Simulation summary

MgOsGe2 (Immm) by r2SCAN meta-GGA -> calculated band gap 0.0 eV
rock-salt RbBr (Fm-3m) by DFT (PBE) -> calculated band gap 4.2 eV; vs expt.: band gap 7.7 eV (single crystal)